First-principles data

TM predicts that CaIrO3-type MgGeO3 has a unit cell volume of 183.3 Å³ and a number of atoms in the cell of 20.
r²SCAN predicts that monoclinic SrN3Cl [#11] has a unit-cell volume (Z = 2) of 169.9 Å³.
GGA-PBE predicts that tetragonal MoWN [#109] has a unit cell volume of 146.7 Å³ and a number of formula units Z of 4.
HSE06 predicts that tetragonal AlAuGeSe4 [#82] has a unit cell volume of 349.6 Å³, a number of atoms in the cell of 14 and a volume per atom of 24.97 Å³.
r²SCAN predicts that orthorhombic Zn11Sr3 [#71] has a unit-cell volume of 553.3 Å³, a number of atoms in the cell of 28 and a volume per atom of 19.76 Å³.
r²SCAN gives orthorhombic MnY2KO5 [#71] a unit cell volume of 242.1 Å³ and a number of formula units Z of 2.
r2SCAN+rVV10 gives tetragonal CrSbO4 [#109] a unit cell volume (Z = 4) of 257.3 Å³.
HSE06 predicts that trigonal Be2CaSb2 [#164] has a unit cell volume (5 atoms) of 110.2 Å³.
LDA gives TiCu2Al [Fm-3m] a unit cell volume of 205.3 Å³, a number of formula units Z of 4 and a volume per atom of 12.83 Å³.
HSE06+D3 predicts that C2N2Se [Cmce] has a cell volume (Z = 8) of 850.3 Å³ and a volume per atom of 21.26 Å³.
HSE06 predicts that double perovskite ScCa2SbO6 has a unit cell volume of 242.8 Å³ and a number of atoms in the cell of 20.
r²SCAN predicts that triclinic Y2Se3O9 [#2] has a volume of the conventional unit cell (28 atoms) of 428.4 Å³ and a volume per atom of 15.30 Å³.
PBEsol, at 300 K with vibrations, on the crystal relaxed again in that predicts that cubic Bi12SiO20 [#197] has a volume of the conventional unit cell (Z = 2) of 1039 Å³.
r2SCAN+U gives triclinic PbV3O10P [#1] a cell volume V of 879.6 Å³ and a number of atoms in the cell of 60.
WC gives monoclinic RhBa4AsBr2 [#10] a conventional cell volume of 277.5 Å³ and a number of formula units Z of 1.
r²SCAN gives Sc2HfIr2 [P-3m1] a unit-cell volume of 98.50 Å³, a number of atoms in the cell of 5 and a volume per atom of 19.70 Å³.
rev-vdW-DF2 gives C4H5BrAtN3 [P-1] a unit-cell volume (Z = 2) of 404.7 Å³.
GGA-PBE predicts that trigonal Al2BiLaO6 [#164] has a unit cell volume (Z = 1) of 135.1 Å³.
rSCAN predicts that tetragonal SnY2CaN [#123] has a unit-cell volume (Z = 1) of 111.1 Å³.
GGA-PBEsol predicts that NbSiAs [P4/nmm] has a unit cell volume of 95.08 Å³, a number of formula units Z of 2 and a volume per atom of 15.85 Å³.
rigid-ion Morse (force field) predicts that karrooite (MgTi2O5) [Cmcm] has a volume of the unit cell of 372.8 Å³ and a number of formula units Z of 4.
GGA-PBEsol predicts that rhombohedral ZnRh4Sc3 [#166] has a conventional cell volume (hexagonal axes) of 369.6 Å³, a number of atoms in the cell of 24 and a volume per atom of 15.40 Å³.
PET-MAD-S 1.6 (machine-learned potential) predicts that tetragonal Nb2TiSi2 [#127] has a volume of the unit cell (10 atoms) of 156.0 Å³ and a volume per atom of 15.60 Å³.
r2SCAN+rVV10 predicts that cubic Fe2GeO4 [#227] has a unit cell volume of 584.1 Å³ and a number of formula units Z of 8.